Within r2SCAN, YIn5O2 (space group P-3m1, No. 164) is found to have a total spin moment per formula unit of 0.00 μB.
TiTaSb (space group I4/mmm) was studied in r2SCAN, where its net magnetic moment equals 0.00 μB/formula unit.
NiRh3Ga2 (space group P-3m1, No. 164) was studied in r2SCAN, where its magnetic moment per formula unit equals 1.85 μB.
HfCr4In3 (space group P4/mmm) was studied in PBEsol+SOC (remark: another spin order may be lower), where its net magnetisation equals 10.12 μB per formula unit.
Hf3Cr2N5 (space group I4/mmm, No. 139) was studied in r2SCAN+rVV10 (remark: another spin order may be lower), where its magnetic moment equals 6.00 μB/formula unit.
Within r2SCAN+rVV10, PtInAs (space group F-43m, No. 216) is found to have a total spin moment per formula unit of 0.00 μB.
Within r2SCAN-L, NiFe2Se4 (space group C2/m) (remark: doubtful; other calculations of this phase find no net moment) is found to have a net magnetisation of 4.18 μB per formula unit.
Ga(IO3)3 (space group P63, No. 173) was studied in r2SCAN+rVV10, where its net moment equals 0.00 μB/formula unit.
rock-salt CaTe (space group Fm-3m, No. 225) was studied in r2SCAN, where its net magnetisation equals 0.00 μB per formula unit.
Within r2SCAN+rVV10, YTe (space group P63/mmc, No. 194) is found to have a net moment of 0.00 μB/formula unit.
TiTaMn2Ir2Al2 (space group P-4m2) was studied in r2SCAN, where its net moment per formula unit equals 1.00 μB.
Within BLYP+SOC, UPtIn (space group P-62m, No. 189) (remark: other calculations of this phase find no net moment) is found to have a M_tot per f.u. of 1.85 Bohr magnetons.
Within r2SCAN+rVV10, NaReO3 (space group Pm-3m, No. 221) (remark: the magnetic order is undecided) is found to have a magnetic moment of 0.00 μB/formula unit.
Within r2SCANh, Tl2CuIn3Se6 (space group R3m, No. 160) is found to have a net magnetisation of 0.00 μB per formula unit.
Within PBE, LiLa2VO6 (space group Fm-3m) is found to have a total magnetic moment of 0.00 μB per formula unit.
Rh7Pd6 (space group R-3m, No. 166) was studied in r2SCAN, where its magnetic moment equals 8.45 μB per formula unit.
V3ZrS5Te3 (space group P3m1) was studied in HSE12s (remark: another spin order may be lower), where its total magnetic moment equals 3.98 μB per formula unit.
Cu2HfVO4 (space group P4/mmm, No. 123) was studied in PBE (remark: another spin order may be lower), where its net magnetic moment equals 2.38 μB per formula unit.
YCo5 (space group P6/mmm, No. 191) was studied in WC, where its magnetic moment equals 6.88 μB per formula unit.
Within r2SCAN, Ni6SiSe2 (space group I4mm, No. 107) (remark: the magnetic order is undecided) is found to have a total spin moment of 0.14 μB per formula unit.
rhombohedral LaFeO3 (space group R-3c, No. 167) was studied in vdW-DF-C09 (remark: other calculations of this phase find no net moment), where its net magnetic moment equals 3.61 μB/formula unit.
Within PBEsol, Sc3Ti3N5 (space group C2/m, No. 12) is found to have a net moment of 0.00 μB/formula unit.
α-Ga4GeO8 was studied in r2SCAN, where its total spin moment per formula unit equals 0.00 μB.
Sb2Te3 (space group R-3m, No. 166) was studied in HSE06+D3, where its magnetic moment per formula unit equals 0.00 μB.
Within r2SCAN+rVV10, PtBr4 (space group P2/c, No. 13) is found to have a total spin moment per formula unit of 0.00 μB.
Within r2SCAN+rVV10, SrHfSb2 (space group R-3m, No. 166) is found to have a magnetic moment per formula unit of 0.00 μB.
Within r2SCAN, Ti2AuGa (space group I4/mmm, No. 139) (remark: the magnetic order is undecided) is found to have a M_tot per f.u. of 1.9 Bohr magnetons.
CrWF6 (space group P21/m, No. 11) was studied in r2SCAN+U, where its magnetic moment per formula unit equals 0.00 μB.
GdGa2 (space group P6/mmm, No. 191) was studied in r2SCAN-L (remark: other calculations of this phase find no net moment), where its net magnetisation equals 7.14 μB per formula unit.
Within r2SCAN+rVV10, Sb2F13 (space group P-1) is found to have a net magnetic moment of 1.00 μB per formula unit.
NbMnRuSn (space group F-43m) was studied in r2SCAN, where its magnetic moment equals 0.00 μB per formula unit.
ErGa (space group Cmcm, No. 63) was studied in r2SCAN, where its magnetic moment equals 3.23 μB per formula unit.